DFT results

CsBiCdTe3 in Cmcm, #63
functional: HSE06 hybrid DFT
theoretical Eg^dir: 1.50 eV
theoretical Eg (with SOC): 0.71 eV
theoretical direct gap Eg,dir with spin-orbit coupling included: 0.86 eV

KAmGeS4 in P21, #4
functional: r²SCAN+rVV10
theoretical Eg^dir: 0.41 eV
theoretical Eg (with SOC): 0.26 eV

NaTl3(SeO4)2 in P-3m1, #164
functional: HSE06 hybrid DFT
theoretical Eg^dir: 4.57 eV
theoretical Eg (with SOC): 4.38 eV
theoretical direct gap Eg,dir with spin-orbit coupling included: 4.41 eV

Dy2SnS5 in Pbam
functional: r²SCANh
remark: 4f levels left out
theoretical Eg^dir: 1.10 eV
theoretical Eg (with SOC): 1.05 eV

ordered InAs0.25P0.75 in Amm2, #38
functional: HSE06 hybrid DFT
theoretical Eg^dir: 1.05 eV
ρ: 4.94 g/cm³
ΔE vs. competing phases: 6 meV per atom

Tl2GeS4 in P21/c, #14
functional: r²SCAN+rVV10
theoretical Eg^dir: 1.99 eV

SrZn4O5 in P3m1, #156
functional: HSE06 hybrid DFT
theoretical Eg^dir: 1.53 eV

InSb3(PO4)6 in Pc, #7
functional: r2SCAN meta-GGA
theoretical Eg^dir: 3.75 eV
theoretical Eg (with SOC): 3.76 eV

MnPaReO6 in P-31c
functional: HSE06 hybrid DFT
theoretical Eg^dir: 1.57 eV

Rb3Sr2NpS6 in C2/m, #12
functional: HSE06 hybrid DFT
theoretical Eg^dir: 2.02 eV

WAs2O7 in P21/c, #14
functional: r²SCAN+U
theoretical Eg^dir: 4.03 eV

Pr2(C2O4)3·6H2O in P-1, #2
functional: HSE06 hybrid DFT
remark: 4f levels left out
theoretical Eg^dir: 5.05 eV

SrNd2O4 in Pnma, #62
functional: HSE06 hybrid DFT
remark: 4f levels left out
theoretical Eg^dir: 4.75 eV

Ag2GaAlO4 in P-3m1
functional: HSE06 hybrid DFT
theoretical Eg^dir: 3.84 eV
theoretical Eg (with SOC): 2.44 eV

C4H10N2S in P21/c, #14
functional: HSE06 hybrid DFT
theoretical Eg^dir: 5.07 eV
theoretical Eg (with SOC): 5.04 eV

BaLaCuSe3 in Pnma, #62
functional: HSE06 hybrid DFT
theoretical Eg^dir: 1.98 eV
theoretical Eg (with SOC): 1.88 eV

B1 lead monotelluride
functional: r2SCAN meta-GGA
theoretical Eg^dir: 1.09 eV
measured: smallest direct gap 0.32 eV (rocksalt, 300 K, direct)

Tl2ScInF6 in R-3, #148
functional: r2SCAN meta-GGA
theoretical Eg^dir: 3.46 eV
theoretical Eg (with SOC): 2.70 eV

Li2ZnO2 in P63/mmc, #194
functional: HSE06 hybrid DFT
theoretical Eg^dir: 3.69 eV

RbCuCoCl4 in P21/m, #11
functional: HSE06 hybrid DFT
theoretical Eg^dir: 3.34 eV

Pb(PF6)2 in P-4m2, #115
functional: r²SCAN+rVV10
theoretical Eg^dir: 7.29 eV
theoretical Eg (with SOC): 5.85 eV

YF3 (yttrium(III) fluoride) in P63cm, #185
functional: HSE06 hybrid DFT
theoretical Eg^dir: 10.10 eV
theoretical Eg (with SOC): 10.07 eV

C18H14O in P21
functional: HSE06 hybrid DFT
theoretical Eg^dir: 3.54 eV
theoretical Eg (with SOC): 3.30 eV

Cs3KIn2Cl6 in C2/m
functional: HSE06 hybrid DFT
theoretical Eg^dir: 3.87 eV
theoretical Eg (with SOC): 3.83 eV

VP2O7 in I212121
functional: HSE06 hybrid DFT
theoretical Eg^dir: 4.28 eV

LiAcPuO5 in C2/c
functional: HSE06 hybrid DFT
theoretical Eg^dir: 2.72 eV

Mn4Nb2O9 in Cc, #9
functional: r²SCAN+U
theoretical Eg^dir: 2.52 eV

CsYCuCl5 in C2/c, #15
functional: HSE06 hybrid DFT
theoretical Eg^dir: 3.89 eV
theoretical Eg (with SOC): 3.83 eV

Tl2NbO3F in I4mm, #107
functional: HSE06 hybrid DFT
theoretical Eg^dir: 3.47 eV
theoretical Eg (with SOC): 2.78 eV
theoretical direct gap Eg,dir with spin-orbit coupling included: 3.45 eV

Rb2Tm2PuS6 in C2/m, #12
functional: r²SCAN+rVV10
remark: 4f levels left out
theoretical Eg^dir: 0.93 eV

Ag2ZnTiSe4 in I-42m
functional: HSE06 hybrid DFT
theoretical Eg^dir: 1.88 eV

Er2(C2O4)(HPO3)2·4H2O in P-1, #2
functional: HSE06 hybrid DFT
remark: 4f levels left out
theoretical Eg^dir: 5.67 eV